Simulation summary

NiPdCuIn in No. 47 was studied in r2SCAN meta-GGA, where its net moment equals 0.00 μB per formula unit.